DFT (r2SCAN) run on LiGaGe (P63mc) finished: unit cell volume (Z = 2) = 102.3 Å³
rMS-RPBEl run on SnSc₃C₂ (P6₃/mmc) finished: unit cell volume (12 atoms) = 203.7 Å³